Calculated properties

r2SCAN with HSE06 band edges predicts that Tm replacing Ba in Ba4Nb2O9 (barium niobium oxide) (#176) (Wyckoff 4f, x = 1/3, y = 2/3, z = 0.14) (remark: 4f levels left out) has a donor level (0/+) above Ev of 4.00 eV and a donor level (0/+) below Ec of 1.16 eV.
DD-RSH-CAM predicts that interstitial H in InAsSe3 (Cmc21) has a transition level (−/+) above Ev of 0.85 eV and a transition level (−/+) below Ec of 0.40 eV.
r2SCAN with HSE06 band edges gives the H interstitial in AgGaGeS4 (#82) a transition level (−/+) above Ev of 1.89 eV and a transition level (−/+) below Ec of 1.18 eV.
r2SCAN with HSE06 band edges predicts that Sn on In's site in In3GaP4 (P-43m) has a donor level (0/+) above Ev of 1.56 eV and a donor level (0/+) below Ec of 0.01 eV.
DFT-HSE06 gives vanadium replacing Zn in CdGe2P4Zn (#82) a donor level (0/+) above Ev of 0.78 eV and a donor level (0/+) below Ec of 1.06 eV.
r2SCAN+rVV10 with HSE06 band edges predicts that N replacing Si in Cl2SiTb2 (#164) (remark: 4f levels left out) has a donor level (0/+) above Ev of 0.18 eV and a donor level (0/+) below Ec of 0.01 eV.
DFT-HSE06 predicts that an O interstitial in BaSrO2 (barium strontium oxide) (#166) has a transition level (2−/0) above Ev of 2.65 eV and a transition level (2−/0) below Ec of 1.35 eV.
r2SCAN with HSE06 band edges predicts that Al on Sn's site in NaSn2(PO4)3 (R-3c) (remark: further charges may be stable) has an acceptor level (−/0) above Ev of 1.75 eV and an acceptor level (−/0) below Ec of 3.61 eV.